{"compound": "hafnium palladium nickel germanide HfPdNi2Ge2", "space_group": "P4mm, tetragonal", "system": "(001) in-plane biaxial strain of +2%", "method": "DFT (r2SCAN)", "remark": "doubtful", "Drude plasma energy (along c) [eV]": 3.042}